Computed values

When delafossite CuRhO2 (R-3m, No. 166) is calculated with HSE06 hybrid DFT, the highest vibration at Γ, without the longitudinal shift, in HSE06 is 712 cm⁻¹, the strength of the strongest infrared line in HSE06 is 1265 km/mol per formula unit, the strength per volume of all the infrared lines in HSE06 is 33.88 km/mol per Å³, the share of the strongest infrared line in the strength of all, in HSE06 is 80 % and the frequency of the strongest infrared line in HSE06 is 576 cm⁻¹.